DFT results

IrPtB4 in Pmm2 | PET-OMAD-S (machine-learned potential) | unit cell volume (Z = 1) 57.45 Å³ | volume per atom 9.575 Å³
Dy2CuAg in Fm-3m | PBEsol | unit cell volume 341.4 Å³ | number of atoms in the cell 16 | volume per atom 21.34 Å³
RbCrTeO6 in P312 | r2SCAN | unit cell volume (Z = 1) 142.0 Å³
cubic Laves phase LaAl2 | PBEsol | unit cell volume (Z = 8) 524.0 Å³
TiSn3S6Se2 in C2/m | rev-vdW-DF2 | unit cell volume (Z = 2) 577.8 Å³
KScHf2O6 in Amm2 | r2SCAN | unit cell volume 272.5 Å³ | number of formula units Z 2
K3LiGe4 in Pnma | r2SCAN | unit cell volume (32 atoms) 940.5 Å³
PdNi2Ge2Si in P4mm | MACE-MPA-0 (machine-learned potential) | unit cell volume 85.02 Å³ | number of formula units Z 1
LiIn2 in P-3m1 | PET-OMat-S (machine-learned potential) | unit cell volume 70.50 Å³ | number of atoms in the cell 3
Tl2SeO4 in Pnma | HSE06+D3 (remark: D3 may have made this false) | unit cell volume 577.6 Å³ | number of formula units Z 4 | volume per atom 20.63 Å³
2H-AgAlO2 | PBEsol | unit cell volume (8 atoms) 87.62 Å³
TiRu4Al3 in I4/mmm | PBEsol | unit cell volume 214.7 Å³ | number of formula units Z 2 | volume per atom 13.42 Å³
Pb2GaBr6Cl in P1 | r2SCAN+rVV10 | unit cell volume 301.9 Å³ | number of atoms in the cell 10
rhombohedral LaAlO3 in R-3c | WC | unit cell volume (hexagonal axes) 326.1 Å³ | number of formula units Z 6
ZrPdAg in I4mm | r2SCAN+SOC | unit cell volume 107.8 Å³ | number of atoms in the cell 6
IrPSe in P21/c | r2SCAN | unit cell volume (Z = 4) 205.4 Å³
Ce2NSCl2 in Pmc21 | r2SCAN+rVV10 | unit cell volume 244.1 Å³ | number of atoms in the cell 12
PtNi3Cu2Al4 in P3m1 | r2SCAN | unit cell volume 137.0 Å³ | number of formula units Z 1
Mg3HgZnTe5 in R3m | r2SCAN | unit cell volume (hexagonal axes) 991.3 Å³ | number of formula units Z 3
perovskite SrHfS3 | r2SCAN+rVV10 | unit cell volume (20 atoms) 460.2 Å³
GaScN2 in P-4m2 | PET-OMAD-S (machine-learned potential) | unit cell volume 51.08 Å³ | number of formula units Z 1 | volume per atom 12.77 Å³
MgLi2SnS4 in P-42m | PET-OMAD-S (machine-learned potential) | unit cell volume 173.9 Å³ | number of formula units Z 1
CdHgSSe in R3m | MACE-MPA-0 (machine-learned potential) | unit cell volume (hexagonal axes) 343.9 Å³ | number of formula units Z 3 | volume per atom 28.66 Å³
AsSeBr in P21/m | HSE06+D3 | unit cell volume (6 atoms) 162.8 Å³
ZrWCoSi2 in I-4m2 | MACE-MPA-0 (machine-learned potential) | unit cell volume 154.1 Å³ | number of atoms in the cell 10 | volume per atom 15.41 Å³
Cu2ZnSnO4 in P-3m1 | SevenNet-0 (machine-learned potential) | unit cell volume (Z = 1) 109.4 Å³
Bi3SbSe4Cl4 in Cm | LDA | unit cell volume 661.4 Å³ | number of formula units Z 2
YRu2B2 in I4/mmm | r2SCAN | unit cell volume (10 atoms) 147.5 Å³
Ta2Cu3Ni3 in P-6m2 | PBEsol | unit cell volume 99.74 Å³ | number of formula units Z 1
TaNb5N6 in Imm2 | r2SCAN | unit cell volume 260.5 Å³ | number of formula units Z 2
Y4Sc2InGaN8 in Cm | CHGNet 0.3.0 (machine-learned potential) | unit cell volume 423.8 Å³ | number of formula units Z 2
alpha-cristobalite-like CO2 in P41212 | r2SCAN+D3(BJ) | unit cell volume 89.21 Å³ | number of atoms in the cell 12 | volume per atom 7.434 Å³